Simulation summary

We ran r²SCAN on Al1 Ga1 V4 [Cmmm] and found that its V-3d N(EF) per eV per V atom is 1.09, its Ga-4s N(EF) per eV per Ga atom is 0.019, its Ga-4p N(EF) per eV per Ga atom is 0.13 and its Al-3p N(EF) per eV per Al atom is 0.14.
When a dilute La solute in YNi2Ge2 [I4/mmm] is calculated with r²SCAN (remark: it replaces Y), the dissolution energy at saturation is 0.12 eV and the solute relaxation volume is 6.4 Å³ per solute atom.
When C1 Sc2 Ti1 Zn1 [P4/mmm] is calculated with TASK, the average DOS within approximately ±0.2 eV of the Fermi level is 0.573 states/eV per atom.
When normal spinel Mg2SnO4 is calculated with r²SCAN, the peak center of the strongest Raman line is 726 cm^-1, the integrated intensity of the strongest Raman line as a percentage of the total is 68, the Raman efficiency dS/dΩ of the most intense line is 350 ×10⁻⁹ per cm per sr, the total Raman scattering efficiency S is 520 ×10⁻⁹ per cm per sr and the Tr(ε∞)/3 is 3.51.
When a Sr monovacancy in B2 Mg1 O5 Sr1 [P2_1/c] is calculated with r2SCAN with HSE06 band edges (remark: further charges may be stable), the (1−/2−) thermodynamic transition level above the valence band edge is 2.42 eV and the (1−/2−) thermodynamic transition level below the conduction band edge is 4.20 eV.
We ran r2SCAN+rVV10 on Cs1 Te6 Tl3 U2 [C2/m] and found that its per-atom electron population of the occupied Cs(5p) states is 6.0, its mean energy of the filled cesium 5p states measured from the valence band edge is -8.47 eV, its per-atom electron population of the occupied Tl(6s) states is 1.9, its mean energy of the filled thallium 6s states measured from the valence band edge is -4.98 eV, its per-atom electron population of the occupied Tl(6p) states is 1.1 and its per-atom electron population of the occupied U(6d) states is 2.4.
We ran HSE06 on Cl2 H4 O2 V1 [C2/m] (remark: not the ground state) and found that its formation energy is -1.4 eV per atom.
When Fe2Ir9Zn [P4/mmm] is calculated with r²SCAN, the calculated band gap with SOC is 0.00 eV.
We ran r2SCAN+rVV10 with HSE06 band edges on a Ti monovacancy in Cu1 P1 Se5 Ti1 [P-1] (2i site, fractional coordinates 0.23, 0.5, 0.5, growth regime where this defect forms most readily) (remark: further charges may be stable) and found that its defect formation energy at the valence band maximum (q = +2) is 1.52 eV, its defect formation energy at the valence band maximum (q = +1) is 1.46 eV, its defect formation energy at the valence band maximum (q = 0) is 1.72 eV, its defect formation energy at the valence band maximum (q = -1) is 2.49 eV, its defect formation energy at the valence band maximum (q = -2) is 2.88 eV and its defect formation energy at the valence band maximum (q = -3) is 3.81 eV.
We ran r²SCAN on Ag2 Ca8 Ru1 [Cm] and found that its formation energy is 0.0 eV per atom.
We ran HSE06 on As1 Ba2 Cu1 P1 [Pmmn] and found that its calculated band gap is 0.0 eV.
We ran B3LYP on tetragonal CsPb2Br5 [I4/mcm] (on the r2SCAN+rVV10 structure) and found that its calculated minimum vertical gap between the valence and conduction bands is 4.49 eV.